Simulation summary

With r2SCAN, we obtain for Hf2CN (R-3m) a unit cell volume (hexagonal axes, Z = 3) of 144.7 Å³. Calculations on AsNa₂SbSe₄ (P1, triclinic) with r²SCAN+rVV10 yield a unit cell volume of 212.2 Å³ and a number of formula units Z of 1. With PBEsol, we obtain for CGe₃Si₄ (Amm2, orthorhombic) a unit cell volume (16 atoms) of 293.3 Å³ and a volume per atom of 18.33 Å³. With r2SCAN, we obtain for F₆NaRb₂Tl (R3̄, rhombohedral) a unit cell volume (hexagonal axes, Z = 3) of 510.0 Å³. With HSE06, we obtain for C₂VW₂ (Immm, orthorhombic) a unit cell volume of 109.8 Å³ and a number of atoms in the cell of 10. With r2SCAN, we obtain for Ni₆SbTi (P4/mmm, tetragonal) a unit cell volume of 95.97 Å³ and a number of atoms in the cell of 8. Calculations on AlCTi₂ MAX phase (P6₃/mmc, hexagonal) with r2SCAN yield a unit cell volume (Z = 2) of 110.8 Å³ and a volume per atom of 13.85 Å³. Calculations on Ir₄NiRh₄ (I4/mmm, tetragonal) with r²SCAN+rVV10 yield a unit cell volume of 242.6 Å³ and a number of atoms in the cell of 18. Calculations on Pt₂SSe₅Zr (P3m1, trigonal) with r²SCAN+D3(BJ) yield a unit cell volume (Z = 1) of 198.9 Å³. Calculations on B₃Ca₅N₆ (Im3̄m, cubic) with r2SCAN yield a unit cell volume (28 atoms) of 395.9 Å³ and a volume per atom of 14.14 Å³. Calculations on AgNa3O2 (R-3m) with MACE-MPA-0 (machine-learned potential) yield a unit cell volume (hexagonal axes, 18 atoms) of 371.3 Å³. With LDA, we obtain for Sn₂Sr (I4₁/amd, tetragonal) a unit cell volume (12 atoms) of 370.3 Å³. Calculations on AsHNiY (P3m1, trigonal) with r2SCAN yield a unit cell volume (Z = 1) of 55.72 Å³. Calculations on MnSnTe₄Tl₂ (I4̄2m, tetragonal) with r2SCAN yield a unit cell volume of 532.9 Å³ and a number of atoms in the cell of 16. With PET-OMAD-S (machine-learned potential), we obtain for Sr2HgAsSb (Cmc21) a unit cell volume of 601.9 Å³ and a number of formula units Z of 4. Calculations on Al₂O₇Ti₂ (C2/c, monoclinic) with rigid-ion Morse (force field) yield a unit cell volume of 529.5 Å³ and a number of atoms in the cell of 44.